TaAl (space group #166) was studied in r2SCAN, where its unit cell volume (hexagonal axes) equals 973.2 Å³ and its number of formula units Z equals 30.
Within MACE-MPA-0 (machine-learned potential), Nb2VN3 (space group #71) is found to have a unit cell volume of 123.0 Å³, a number of formula units Z of 2 and a volume per atom of 10.25 Å³.